First-principles data

| compound | symmetry | method | plasma energy ħω_p [eV] | √⟨v_F²⟩ [×10⁵ m/s] | product of electrical resistivity ρ and carrier mean free path λ [×10⁻¹⁶ Ω m²] | lowest free-carrier plasma energy [eV] | maximum plasma frequency [eV] | product of bulk resistivity and mean free path (ρ_0λ) along the optimal axis [×10⁻¹⁶ Ω m²] |
|---|---|---|---|---|---|---|---|---|
| LaYAg4 | Cmmm | r2SCAN | 3.82 | 5.37 | 19.3 | 3.55 | 4.16 | 17.3 |
| Ag1 Cu3 Ga4 Y2 | P-4m2 | r2SCAN | 5.94 | 7.23 | 10.6 | 5.62 | 6.09 | 9.70 |
| Mg2 Pd1 Sc3 | Cmmm | r2SCAN | 2.62 | 2.89 | 22.1 | 2.25 | 2.97 | 18.0 |
| Ag2 Cl4 Na1 | Imma | r2SCAN+rVV10 | 1.97 | 2.66 | 37.3 | 1.44 | 2.71 | 21.3 |